crystal  symmetry  case  theory  remark  maximum power factor per unit relaxation time (PF/τ) at 300 K [×10¹⁰ W/(m K² s)]  maximum power factor per unit relaxation time (PF/τ) at 600 K [×10¹⁰ W/(m K² s)]  maximum power factor per unit relaxation time (PF/τ) at 900 K [×10¹⁰ W/(m K² s)]
CaV2O6  C2/m  electrons  HSE06+SOC  The electrons are so heavy that they may hop rather than move in bands, which the calculation assumes  20  28  28